Within the study of a defect (r2SCAN, along one configuration coordinate), an As_O center in cubic magnesium peroxide is found to have a width of the defect's emission band at half its height, at 300 K of 1.04 eV and a defect's Huang-Rhys factor of 102.4.